{"compound": "Ta-segregated Σ5(310) GB in Ni", "method": "VASP (PBEsol)", "work of separation [J/m2]": 4.93, "GB segregation energy [eV per solute]": -1.17, "embrittling potency [eV per solute]": -0.858, "segregation energy for the most loosely bound solute [eV]": -1.17}
{"compound": "TiC on a 1.2 nm/0.4 nm HfO2/SiO2 gate dielectric (3 O-plane C, 4 contact-plane Ta)", "method": "PBEsol", "work of separation [J/m2]": 8.45}